Computed values

Q: What does r2SCAN give for tetragonal TaRuRhGe [No. 119]?
A: The Ge 4s orbital occupancy per atom is 1.3, the occupied Ge 4s band center relative to the Fermi level is -10.34 eV, the Ge 4p orbital occupancy per atom is 2.9 and the occupied Ge 4p band center relative to the Fermi level is -4.85 eV.

Q: What does r2SCAN give for hexagonal Sc2ZrB6 [No. 191]?
A: The Sc 3d orbital occupancy per atom is 1.8, the occupied Sc 3d band center relative to the Fermi level is -2.58 eV, the Zr 4d orbital occupancy per atom is 2.9, the occupied Zr 4d band center relative to the Fermi level is -2.97 eV, the B 2p orbital occupancy per atom is 2.5 and the occupied B 2p band center relative to the Fermi level is -3.75 eV.